Ba₃Eu₂Si₂N₆ (space group C2/c) by r2SCAN shifted to the HSE06 gap -> index of refraction for b-polarized light (589 nm) 1.73, n(589 nm) at 48° from c 1.86, refractive index n at 36° from [100] (λ = 589 nm) 2.03
double perovskite Sr₂CrOsO₆ (space group R3̄) by r2SCAN+U shifted to the HSE06 gap -> n_⊥c (λ = 589 nm) 2.49, RI at 589 nm (along c) 2.48
Na3CePu2Se6 (space group C2/m) by r2SCAN+rVV10 shifted to the HSE06 gap -> refractive index (589 nm, nearly ⊥ ab plane) 2.20, index of refraction for b-polarized light (589 nm) 2.42, refractive index n at 4° from [100] (λ = 589 nm) 2.43
Li₂BaThBr₈ (lithium barium thorium bromide) (space group P2/m) by r2SCAN+rVV10 shifted to the HSE06 gap -> refractive index n at 45° from [100] (λ = 589 nm) 1.83, index of refraction for b-polarized light (589 nm) 1.85, n(589 nm) at 39° from c 1.89